DFT results

Calculations on W5Re2C7 (space group Amm2) with DFT (PBEsol) yield a magnetic moment of 0.00 μB/formula unit.
Calculations on Ni5Ge (space group Cmme) with DFT (r2SCAN) yield a magnetic moment of 0.00 μB/formula unit.
Calculations on CdSO4 (cadmium(II) sulfate) (space group Cmcm) with hybrid DFT (HSE06) yield a magnetic moment of 0.00 μB/formula unit.
With r2SCAN+U, we obtain for Mn5VO8 (space group Cm) (remark: the magnetic order is undecided) a magnetic moment of 0.00 μB/formula unit.